* MgGeAl2In2O8 (#8): MACE-MPA-0 (machine-learned potential) enthalpy of formation -2.15 eV per atom
* RhPt3B2 (C2/m): r2SCAN meta-GGA enthalpy of formation -0.30 eV per atom
* C7H8CuN4S2 (P-1): r²SCAN+rVV10 H 1s orbital occupancy per atom 0.6, occupied H 1s band center relative to the valence band maximum -6.83 eV, S 3p orbital occupancy per atom 4.6, occupied S 3p band center relative to the valence band maximum -2.44 eV
* PbICl (Pnma): HSE06 hybrid DFT theoretical electronic band gap 3.54 eV
* CrPaOsO6 (P-31c): r²SCAN+U enthalpy of formation -2.38 eV per atom
* PdPtCuSb (#216): HSE06 hybrid DFT theoretical electronic band gap 0.00 eV
* LuSi in contact with Si(001), with P segregated at the interface: r²SCAN with HSE06 band edges (remark: this method failed its lab check) ΦBn 0.23 eV, ΦBp 0.89 eV
* YbAuAl (Pnma): r2SCAN meta-GGA (remark: metallic, and in good metals electrons carry most of the heat) B/G ratio 2.49, longitudinal speed of sound 3.52 km s⁻¹, shear wave velocity 1.80 km s⁻¹, average elastic wave velocity vm 2.02 km s⁻¹, Debye temperature 219 K, amorphous limit of the lattice thermal conductivity 0.53 W/(m·K)
* Ni2Te (#164): r²SCAN+rVV10 spectral reflectance R(λ) at 450 nm 50 %, spectral reflectance R(λ) at 550 nm 52 %, spectral reflectance R(λ) at 633 nm 53 %, spectral reflectance R(λ) at 650 nm 53 %
* TaPt (#38): GGA-PBEsol N(E) within ~0.2 eV of EF 0.879 states/eV per atom, arithmetic mean of the Voigt and Reuss shear moduli 84.25 GPa, VRH Young's modulus 227.2 GPa, Poisson's ratio (Hill) 0.348, polycrystalline longitudinal elastic wave velocity vl 4.342 km s⁻¹, transverse elastic wave velocity in the polycrystal 2.094 km s⁻¹
* (100)-oriented Th2NiB10 surface (#55), outermost layer B, subsurface Ni and, on the other side, outermost layer B, subsurface B and ThB2: r2SCAN meta-GGA average surface energy of the two slab faces 2.52 J m⁻², mean direction-averaged surface stress (tensile positive) 1.6 N/m
* tetragonal InGaP2(112) [zincblende (110)]/tetragonal CuGaSe2(110) stack, lattice match 2: r²SCAN+rVV10 (remark: not checked against measurements) valence band offset of the film with respect to the substrate -0.38 eV, conduction band offset of the film with respect to the substrate 0.43 eV
* wurtzite-derived Zn2PN3: r2SCAN meta-GGA work of adhesion Wad on Ag(111) (r2SCAN) 0.78 J m⁻²
* La2Rh3In5 (#36): r2SCAN meta-GGA ρλ product along the least favorable axis 62.7 ×10⁻¹⁶ Ω m²
* lithium nickel oxide (LiNiO2) (#12), temperature: 300: HSE06 hybrid DFT (remark: without scattering by spins) κL along the highest-κL direction (BTE, HSE06, 300 K) 24.87 W/(m·K), average isotopically pure lattice thermal conductivity at 300 K (BTE, HSE06) 14.40 W/(m·K), lattice thermal conductivity along the a axis at 300 K from the Boltzmann transport equation with HSE06 12.09 W/(m·K), lattice thermal conductivity along the b axis at 300 K from the Boltzmann transport equation with HSE06 24.87 W/(m·K), κL along c at 300 K (HSE06, phonon BTE) 5.92 W/(m·K)
* BaYFe2O5 (#123): r2SCAN meta-GGA mean combined spin moment of each Fe atom and the polarization it induces 4.26 Bohr magnetons
* Zn4Te3Se (P-43m), Te vacancy, in the growth that favours it most: r²SCAN+rVV10 with HSE06 band edges formation energy in the +2 charge state with the Fermi level at the valence band maximum 0.62 eV, formation energy in the +1 charge state with the Fermi level at the valence band maximum 2.00 eV, formation energy in the 0 charge state with the Fermi level at the valence band maximum 2.42 eV, formation energy in the -1 charge state with the Fermi level at the valence band maximum 4.19 eV, formation energy in the -2 charge state with the Fermi level at the valence band maximum 5.47 eV, formation energy in the -3 charge state with the Fermi level at the valence band maximum 8.22 eV
* C11H19ClN2Pd (#2): r²SCAN+rVV10 C 2p orbital occupancy per atom 2.9, occupied C 2p band center relative to the valence band maximum -5.04 eV, Cl 3p orbital occupancy per atom 5.6, occupied Cl 3p band center relative to the valence band maximum -1.95 eV
* Ti4N5 (I4/m): r2SCAN meta-GGA calculated density 4.74 g/cc, E_compound − E_competing phases 43 meV per atom, atomization energy per atom 6.47 eV per atom, DOS(EF) 0.22 per eV per atom
* CaCdSn (#189): HSE06 + SOC intrinsic carrier density at 300 K 1.2e+20 cm^-3, intrinsic carrier density at 600 K 1.5e+20 cm^-3, intrinsic carrier density at 900 K 1.9e+20 cm^-3
* In0.875Al0.125As0.0625P0.9375/InP on InP(001): HSE06 + SOC conduction band offset of the second layer with respect to the first layer -0.136 eV, valence band offset of the first layer with respect to the second layer 0.006 eV, theoretical Eg(first layer) 1.514 eV, theoretical Eg(second layer) 1.384 eV
* Au2Zn2In (#139), Sn at the In position, 1 in 5: r²SCAN+SOC N(E) within ~0.4 eV of EF 0.301 states/eV per atom
* NiCuZn2 (#123): r2SCAN meta-GGA CIE 1976 lightness 80, CIE 1976 a* coordinate 6, CIE b* 16, CIELAB chroma C* 17
* C15H12N2OS (P-1): r²SCAN+rVV10 elastic stiffness constant C44 9.5 GPa, elastic stiffness constant C55 5.0 GPa, elastic stiffness constant C66 9.6 GPa, elastic stiffness constant C14 4.1 GPa, elastic stiffness constant C15 -0.1 GPa, elastic stiffness constant C16 -7.4 GPa